DFT results

Crystal, Space group, experiment, Theory, Result
rhombohedral Cs6CdF8, R-3, -, DFT (r2SCAN), ΔE_hull 49 meV atom⁻¹; cohesive energy of the solid 3.59 eV atom⁻¹; crystallographic density Dx 4.88 g cm⁻³
Sc2S3, Pnma, "Sc2S3 (Fddd): cohesive energy = 5.71 eV per atom (heats of formation), density = 2.897 g/cm³ (directly measured density)", DFT (r2SCAN), ΔE_hull 93 meV atom⁻¹; cohesive energy of the solid 5.49 eV atom⁻¹; crystallographic density Dx 3.11 g cm⁻³
monoclinic BaTeO4, P21/c, -, DFT (r2SCAN), ΔE_hull 0.0 meV atom⁻¹; cohesive energy of the solid 4.56 eV atom⁻¹; crystallographic density Dx 5.37 g cm⁻³; ΔHf (incl. SOC) -1.938 eV atom⁻¹
orthorhombic GaAl4Sb5, Imm2, -, r2SCAN+rVV10, ΔE_hull 2 meV atom⁻¹; cohesive energy of the solid 3.43 eV atom⁻¹; crystallographic density Dx 4.50 g cm⁻³; ΔHf (incl. SOC) -0.228 eV atom⁻¹
Cs3AsS4, I-43m, -, r2SCAN+rVV10, ΔE_hull 78 meV atom⁻¹; cohesive energy of the solid 3.25 eV atom⁻¹; crystallographic density Dx 3.54 g cm⁻³
cubic LaRhF6, Fm-3m, -, DFT (r2SCAN), ΔE_hull 105 meV atom⁻¹; cohesive energy of the solid 4.89 eV atom⁻¹; crystallographic density Dx 3.73 g cm⁻³
triclinic BiCu2Br6, P-1, -, r2SCAN+U+rVV10, ΔE_hull 46 meV atom⁻¹; crystallographic density Dx 5.16 g cm⁻³; ΔHf (incl. SOC) -0.539 eV atom⁻¹
rhombohedral Tl2PbBe2F8, R-3m, -, r2SCAN+rVV10, ΔE_hull 0.0 meV atom⁻¹; cohesive energy of the solid 4.61 eV atom⁻¹; crystallographic density Dx 6.99 g cm⁻³; ΔHf (incl. SOC) -2.801 eV atom⁻¹
monoclinic Eu2Fe(BO3)2, C2/m, -, r2SCAN+U, ΔE_hull 73 meV atom⁻¹; crystallographic density Dx 6.26 g cm⁻³
cubic Cs2PaI6, Fm-3m, -, r2SCAN+rVV10, ΔE_hull 0.0 meV atom⁻¹; cohesive energy of the solid 3.42 eV atom⁻¹; crystallographic density Dx 4.99 g cm⁻³; ΔHf (incl. SOC) -1.502 eV atom⁻¹
orthorhombic SrCu2S2, Pnma, -, DFT (r2SCAN), ΔE_hull 12 meV atom⁻¹; cohesive energy of the solid 4.21 eV atom⁻¹; crystallographic density Dx 5.15 g cm⁻³
monoclinic FrClF4, C2/c, -, DFT (r2SCAN), ΔE_hull 0.0 meV atom⁻¹; crystallographic density Dx 4.30 g cm⁻³; ΔHf (incl. SOC) -1.530 eV atom⁻¹
orthorhombic SrYAgS3, Cmcm, -, DFT (r2SCAN), ΔE_hull 29 meV atom⁻¹; cohesive energy of the solid 4.79 eV atom⁻¹; crystallographic density Dx 4.56 g cm⁻³
triclinic MgTi8O16, P1, -, r2SCAN+U, ΔE_hull 57 meV atom⁻¹; crystallographic density Dx 3.99 g cm⁻³
triclinic C11H16N2O2SiW, P-1, -, r2SCAN+rVV10, ΔE_hull 343 meV atom⁻¹; cohesive energy of the solid 4.72 eV atom⁻¹; crystallographic density Dx 2.06 g cm⁻³; ΔHf (incl. SOC) -0.156 eV atom⁻¹
trigonal C2H5CuINS, P31c, -, r2SCAN+rVV10, ΔE_hull 144 meV atom⁻¹; cohesive energy of the solid 3.90 eV atom⁻¹; crystallographic density Dx 2.82 g cm⁻³; ΔHf (incl. SOC) -0.208 eV atom⁻¹
trigonal RbAgCeBr6, P-31c, -, r2SCAN+rVV10, ΔE_hull 44 meV atom⁻¹; cohesive energy of the solid 3.42 eV atom⁻¹; crystallographic density Dx 4.03 g cm⁻³
tetragonal CuCo2O4, I41/amd, -, r2SCAN+U, ΔE_hull 2 meV atom⁻¹; crystallographic density Dx 6.31 g cm⁻³
orthorhombic YAuSnSe3, Pnma, -, r2SCAN+rVV10, ΔE_hull 43 meV atom⁻¹; cohesive energy of the solid 4.35 eV atom⁻¹; crystallographic density Dx 6.76 g cm⁻³; ΔHf (incl. SOC) -1.053 eV atom⁻¹
BaScAsH2, Cmcm, -, DFT (r2SCAN), ΔE_hull 0.0 meV atom⁻¹; cohesive energy of the solid 3.79 eV atom⁻¹; crystallographic density Dx 4.58 g cm⁻³
Al4CON2, I-42m, -, DFT (r2SCAN), ΔE_hull 72 meV atom⁻¹; cohesive energy of the solid 5.80 eV atom⁻¹; crystallographic density Dx 3.15 g cm⁻³
monoclinic TaVRu2Sb2, Pm, -, DFT (r2SCAN), ΔE_hull 14 meV atom⁻¹; cohesive energy of the solid 5.44 eV atom⁻¹; crystallographic density Dx 9.99 g cm⁻³; ΔHf (incl. SOC) -0.380 eV atom⁻¹
orthorhombic InS, Pnnm, "density = 5.2 g/cm³ (orthorhombic, 298 K)", DFT (r2SCAN), ΔE_hull 0.0 meV atom⁻¹; cohesive energy of the solid 3.38 eV atom⁻¹; crystallographic density Dx 4.91 g cm⁻³
trigonal YMnInBr6, P-31c, -, r2SCAN+U+rVV10, ΔE_hull 34 meV atom⁻¹; crystallographic density Dx 4.07 g cm⁻³